Calculated properties

HfTa₂NbC₄ (space group Cmmm, orthorhombic)
functional: PET-OMat-S (machine-learned potential)
volume of the conventional unit cell (Z = 2): 184.8 Å³
volume per atom: 11.55 Å³

CsBa₂SnS₄Cl (space group P2₁/c, monoclinic)
functional: LDA
unit cell volume: 1037 Å³
number of formula units Z: 4

chromous fluoride (space group P2₁/c, monoclinic)
functional: rVV10
unit-cell volume: 79.86 Å³
number of formula units Z: 2

TiCuRhGa (space group F4̄3m, cubic)
functional: HSE06
unit cell volume: 221.4 Å³
number of atoms in the cell: 16